| Formula | Symmetry | Case | Functional | Remark | Result |
|---|---|---|---|---|---|
| BrZr | R-3m, #166 | - | r2SCAN + spin-orbit coupling | The undoped crystal's own electrons and holes change the coefficient by 10 μV/K or more up to 10²⁰ per cm³ at 300 K, up to 10²⁰ at 600 K and up to 10²⁰ at 900 K, and the second set's often at heavier doping and lower temperature too. Those values, of which some even have their sign reversed, hang on the gap, and on giving electrons and holes the same relaxation time. r2SCAN usually makes a gap too narrow. HSE06 gives these bands a gap of 0.13 eV | undoped conductivity over relaxation time (a, 300 K) 6.4 ×10¹⁸ per Ω m s; undoped conductivity over relaxation time (a, 600 K) 15 ×10¹⁸ per Ω m s; undoped conductivity over relaxation time (a, 900 K) 22 ×10¹⁸ per Ω m s; undoped conductivity over relaxation time (c, 300 K) 0.12 ×10¹⁸ per Ω m s; undoped conductivity over relaxation time (c, 600 K) 0.21 ×10¹⁸ per Ω m s; undoped conductivity over relaxation time (c, 900 K) 0.30 ×10¹⁸ per Ω m s |
| Ni5O8 | C2/m, #12 | 600 K | r2SCAN+U | - | median free path (heat carriers) 50 nm; median speed (heat carriers) 3.9 km/s; median lifetime (heat carriers) 11 ps |
| ordered Ba0.5Ca0.5ZnGa | P-3m1, #164 | - | HSE | - | lowest optical phonon at the zone centre (negative if imaginary) 59.00 cm⁻¹ |
| Sc4CoAg | F-43m | - | r²SCAN | - | magnetisation 0.015 T; spin polarisation at Fermi level -3 % |
| Ag3Nb | P4/nmm, #129 | [001] axis strained by -1.5%, remaining dimensions unchanged | GGA-PBEsol | - | reflectance at 589 nm 66.83 %; refractive index at 589 nm 2.174; extinction coefficient at 589 nm 4.018; refractive index at 193 nm 0.987; extinction coefficient at 193 nm 1.814 |
| Al4NSb3 | Cm, #8 | - | BLYP | - | density of states within about 0.2 eV of the Fermi level 0.138 states/eV per atom |
| K-phase NO2SiY | C2/c, #15 | - | r²SCAN | - | bulk modulus 126 GPa |
| Hf2Ta3N4 | P-3m1 | - | HSE | - | computed band gap 0.00 eV |